First-principles data

Cu4Pd15Sc (No. 123), S interstitial / r²SCAN / single-atom sulfur binding energy in the host: -0.49 eV / ΔV_rel(S_i): 19.8 Å3 / change in total magnetization of the cell upon insertion of one S atom: 0.00 μ_B